Simulation summary

We ran r2SCAN meta-GGA on La2CuSnO6 (P21/m) and found that its magnetic moment is 0.00 μB/formula unit.
We ran r2SCAN meta-GGA on SrPbRu$_{2}$O$_{6}$ (I4/mmm) and found that its magnetic moment is 4.0 μB/formula unit.
When Lu$_{4}$Ni$_{2}$C$_{5}$ (Pmm2) is calculated with r2SCAN meta-GGA, the magnetic moment is 0.00 μB/formula unit.
When Zn$_{4}$MnS$_{5}$ (P3m1) is calculated with r2SCAN meta-GGA, the magnetic moment is 0.00 μB/formula unit.
When K$_{3}$WF$_{8}$ (Cmc2$_{1}$) is calculated with r2SCAN+U, the magnetic moment is 1.00 μB/formula unit.
When L21 CeAu₂In is calculated with r2SCAN meta-GGA, the magnetic moment is 0.00 μB/formula unit.
When In$_{7}$Ga$_{24}$VN$_{32}$ (P$\bar{4}$3m) is calculated with r2SCAN meta-GGA (remark: the magnetic order is undecided), the magnetic moment is 1.98 μB/formula unit.
When RbLiIrCl$_{6}$ (P312) is calculated with r2SCAN+rVV10, the magnetic moment is 1.00 μB/formula unit.
When Co$_{5}$Pd$_{2}$Ni$_{5}$ (C2/m) is calculated with r2SCAN meta-GGA (remark: another spin order may be lower), the magnetic moment is 13.73 μB/formula unit.
We ran DFT-LDA on MnGa$_{2}$O$_{4}$ (I$\bar{4}$) (remark: other calculations of this phase find no net moment) and found that its magnetic moment is 5.00 μB/formula unit.
We ran HSE06 hybrid DFT on MnS (I$\bar{4}$m2) and found that its magnetic moment is 0.00 μB/formula unit.
We ran r2SCAN meta-GGA on ThOF$_{2}$ (P6$_{3}$/mmc) and found that its magnetic moment is 0.00 μB/formula unit.
We ran r2SCAN+rVV10 on MgIn$_{2}$Te (P4/mmm) and found that its magnetic moment is 0.00 μB/formula unit.
When RbPO$_{3}$ (P2$_{1}$/c) is calculated with r2SCAN meta-GGA, the magnetic moment is 0.00 μB/formula unit.
We ran r2SCAN+U on CsBaCrF$_{6}$ (Imma) and found that its magnetic moment is 3.00 μB/formula unit.
We ran r2SCAN+rVV10 on InSn$_{2}$Cl$_{5}$ (C2/m) and found that its magnetic moment is 0.00 μB/formula unit.
When NpB$_{12}$ (Fm$\bar{3}$m) is calculated with r2SCAN meta-GGA, the magnetic moment is 3.75 μB/formula unit.
We ran WC on CoCu2In2 (P3m1) (remark: doubtful) and found that its magnetic moment is 0.43 μB/formula unit.
We ran r2SCAN meta-GGA on SiB$_{2}$O$_{5}$ (Cc) and found that its magnetic moment is 0.00 μB/formula unit.
We ran B3LYP on La4Ni3O10 (Cmce) and found that its magnetic moment is 4.00 μB/formula unit.
We ran r2SCAN meta-GGA on UAsSe (P4/nmm) (remark: the magnetic order is undecided) and found that its magnetic moment is 2.66 μB/formula unit.
When PtIrAgCu (P3m1) is calculated with GGA-PBE (remark: doubtful), the magnetic moment is 0.43 μB/formula unit.
When Sc$_{2}$Hf$_{8}$Sn$_{2}$N$_{9}$ (P4/mmm) is calculated with r2SCAN meta-GGA, the magnetic moment is 0.00 μB/formula unit.
We ran r2SCAN meta-GGA on Y$_{2}$Co$_{14}$B (P4$_{2}$/mnm) and found that its magnetic moment is 21.65 μB/formula unit.